DFT results

| formula | symmetry | theory | result |
|---|---|---|---|
| Mo1 W2 | I4/mmm | PET-OMat-S (machine-learned potential) | unit-cell volume (6 atoms) 96.25 Å³ |
| Cs1 Cu1 P1 Se2 Te1 | P2₁/c | DFT (r2SCAN) | unit-cell volume 753.8 Å³; number of formula units Z 4 |
| As1 Ga2 N1 | P3m1 | PBE+D3 | unit cell volume 67.95 Å³; number of atoms in the cell 4 |
| O5 Ta1 V1 | Cm | DFT-PBE | cell volume (Z = 2) 187.2 Å³ |
| Os1 Si1 U1 | P6₃/mmc | DFT (r2SCAN) | conventional cell volume (6 atoms) 109.9 Å³ |
| O12 Ta2 Y5 | C2/m | DFT (r2SCAN) | unit cell volume (38 atoms) 509.6 Å³; volume per atom 13.41 Å³ |
| hexagonal close-packed Tc | - | DFT-PBEsol | unit cell volume 28.02 Å³; number of atoms in the cell 2 |
| P-Cu₂WS₄ | - | PET-OMAD-S+D3(BJ) (machine-learned potential) | unit cell volume 136.7 Å³; number of formula units Z 1; volume per atom 19.53 Å³ |
| Ba2 Ga1 In1 Pd6 | R3̄ | DFT (r2SCAN) | unit cell volume (hexagonal axes) 671.7 Å³; number of formula units Z 3 |
| TiCl3 | C2/m | r2SCAN+rVV10 | cell volume 379.5 Å³; number of formula units Z 4; volume per atom 23.72 Å³ |
| ordered Sn₀.₅Ge₀.₅Pb₂ | P3m1 | MACE-MPA-0 (machine-learned potential) | conventional cell volume (6 atoms) 226.5 Å³; volume per atom 37.75 Å³ |
| Au1 Ru2 Sc3 | P4/mmm | PET-OMAD-S (machine-learned potential) | cell volume (6 atoms) 100.5 Å³ |
| Ga1 Pt1 Sr1 Zn1 | R3m | DFT-PBE | unit cell volume (hexagonal axes) 278.3 Å³; number of formula units Z 3 |
| B2 Ba2 H1 Ru2 | P4̄m2 | DFT-PBEsol | unit-cell volume (Z = 1) 144.3 Å³ |
| N6 Sr1 | Fddd | r2SCAN+D3 | cell volume V (Z = 8) 822.6 Å³ |
| Bi1 Nb1 Os1 | F4̄3m | MS2 | cell volume (12 atoms) 246.0 Å³ |
| rhombohedral Bi | R-3m | PET-OMat-S (machine-learned potential) | volume of the conventional unit cell (hexagonal axes) 220.1 Å³; number of atoms in the cell 6 |
| Ba3 Ge1 O5 | P4̄3m | TM | volume of the unit cell 171.8 Å³; number of formula units Z 1 |
| Ag2 Ca1 Sb2 Sr3 | P4̄m2 | MACE-MPA-0 (machine-learned potential) | unit cell volume 245.9 Å³; number of atoms in the cell 8 |
| La1 N16 Pa15 | Im3̄m | DFT (r2SCAN) | unit cell volume (64 atoms) 976.0 Å³; volume per atom 15.25 Å³ |
| Ag3 Cd1 Cl8 | C2/m | r2SCAN+rVV10 | unit cell volume (Z = 2) 574.1 Å³; volume per atom 23.92 Å³ |
| Cl1 N1 Na2 O3 | Pnma | r2SCAN+rVV10 | unit cell volume (Z = 4) 415.2 Å³ |
| Al2 Bi1 Ga3 N6 | P3m1 | DFT-PBE | cell volume 151.7 Å³; number of atoms in the cell 12; volume per atom 12.64 Å³ |
| Ce2 Co3 Ge5 | Ibam | DFT (r2SCAN) | cell volume V (Z = 4) 668.0 Å³ |